Cs3Hg2SnBr9 [P-3m1, no. 164] by r²SCAN+rVV10 => interband threshold energy Eib 0.88 eV, absorptance averaged over the solar spectrum in the opaque limit 76 %, fraction of daylight transmitted by a 10-nm-thick film 87 %, spectral width of the indefinite-permittivity range 0.00 eV, average interband ε₂ between 800 and 2500 nm 6.0
PdPt3Se8 [R-3m] by r²SCAN+rVV10 => interband threshold energy Eib 0.37 eV, absorptance averaged over the solar spectrum in the opaque limit 53 %, fraction of daylight transmitted by a 10-nm-thick film 22 %, spectral width of the indefinite-permittivity range 0.00 eV, average interband ε₂ between 800 and 2500 nm 7.8